DFT results

Within r2SCAN+rVV10, Pt2CoAl2 (space group I4/mmm) is found to have a volume of 14 Å³/atom.
Sr on Ag's site in AgAuO2 (space group P21/c) (in equilibrium with the phases into which the crystal would decompose) was studied in r2SCAN with HSE06 band edges, where its formation energy with Fermi level in mid gap equals 1.70 eV.